Computed values

At the r2SCAN+rVV10 with HSE06 band edges level, the P2_1/c La2Si2O7(001)/I-42d CdGeAs2(110) heterointerface shows a valence band discontinuity ΔE_v (positive if higher in the film) of -2.72 eV and a conduction band discontinuity ΔE_c (positive if higher in the film) of 3.77 eV.
At the HSE06 level, an Al–Al defect pair (AlSi–AlSi) in zircon (ZrSiO4) shows a transition level (0/2-) above E_v of 1.16 eV and a transition level (0/2-) below E_c of 5.29 eV.